Computed values

With HSE06, we obtain for Cs₃Ag₃As₂ (#166) a calculated band gap of 2.00 eV.
Calculations on NaAgSi (#216) with r²SCAN yield a calculated band gap of 0.00 eV.
Calculations on Ag₂GaSe₂I (#9) with HSE06 yield a calculated band gap of 1.65 eV.
Calculations on Li₄NbSe₂Cl₃ (#166) with r²SCAN+rVV10 yield a calculated band gap of 1.12 eV.